DFT results

Crystal; Space group; Functional; Result
Sr2GeSe2S2; P2_1/m; r2SCAN+rVV10; "electron DOS effective mass 1.4 m0; effective density of states at the conduction band edge at 300 K 4.3e+19 per cm³; energy difference between the first and second conduction bands 0.20 eV; hole effective mass mh* 0.69 m0; hole density-of-states effective mass 0.84 m0; effective density of states for holes at T = 300 K 1.9e+19 per cm³"
LiVPt6; P4/mmm; r²SCAN; ΔEf -0.51 eV/atom
CaYRh2; P4/mmm; r²SCAN; mean atomic volume 19.6 Å3/atom
LaYO2Te; I4mm; r²SCAN; "closest Y–O contact distance 2.26 angstrom; closest La–O contact distance 2.37 angstrom; closest Y–Te contact distance 3.51 angstrom"